* RbSCN [Pbcm]: r²SCAN+rVV10 total magnetic moment 0.00 μB per formula unit
* vanadium carbide (V2C) [No. 164]: r²SCAN+rVV10 net moment 0.00 μB/formula unit
* K3FeO4 [I-42m]: DFT (r2SCAN) magnetic moment per formula unit 0.00 μB
* barium gallium oxide (Ba3Ga4O9) [No. 2]: DFT (r2SCAN) magnetic moment 0.00 μB/formula unit
* tetragonal MoO2: DFT-PBEsol total spin moment 1.84 μB per formula unit
* ScHf intermetallic [No. 187]: DFT (r2SCAN) (remark: the magnetic order is undecided) net moment per formula unit 0.2 μB
* MnAu2 intermetallic [No. 139]: DFT (r2SCAN) total magnetic moment 4.18 μB per formula unit
* MoB-type BW: DFT (r2SCAN) net magnetic moment per formula unit 0.00 μB
* V2Fe2Co3 intermetallic [No. 160]: DFT (r2SCAN) (remark: another spin order may be lower) total spin moment 10.07 μB per formula unit
* rubidium nickel fluoride (RbNiF4) [No. 2]: DFT-PBE magnetic moment 0.23 μB per formula unit
* LiAcTi2O6 [Pmm2]: r²SCAN+rVV10 magnetic moment per formula unit 0.00 μB
* cubic HfO3Sr: DFT (r2SCAN) net moment 0.00 μB per formula unit
* cobalt gallium germanide (Co4Ga3Ge) [No. 229]: DFT (r2SCAN) (remark: the magnetic order is undecided) magnetic moment per formula unit 0.00 μB
* Mn2V3O8 [Pca21]: r²SCAN+U+rVV10 total magnetic moment 13.0 μB per formula unit
* Y2Ni12P7 [P-6]: DFT (r2SCAN) total magnetic moment 0.00 μB per formula unit
* NaLiNiF6 [P321]: r²SCAN+U total magnetic moment per formula unit 0.00 μB
* Li4Zn2GaSbS8 [C2]: r²SCAN+rVV10 net moment 0.00 μB per formula unit
* pyrochlore Cd2O7Re2: r²SCAN+rVV10 (remark: the magnetic order is undecided) magnetic moment 0.00 μB/formula unit
* F6KP [No. 148]: DFT (r2SCAN) net magnetic moment 0.00 μB per formula unit
* lithium copper indium selenide (LiCuIn2Se4) [No. 82]: r²SCAN+rVV10 total magnetic moment 0.00 μB per formula unit
* iron cobalt phosphide (Fe2CoP) [No. 82]: DFT (r2SCAN) net magnetic moment per formula unit 6.06 μB
* Co4CuAgAl2 intermetallic [No. 65]: hybrid DFT (HSE06) (remark: another spin order may be lower) total spin moment per formula unit 7.64 μB
* InAl2CrSe6 [C2/c]: DFT (r2SCAN) magnetic moment 0.00 μB per formula unit
* barium lanthanum niobium oxide (Ba3LaNb3O12) [No. 2]: DFT (r2SCAN) total magnetic moment 0.00 μB per formula unit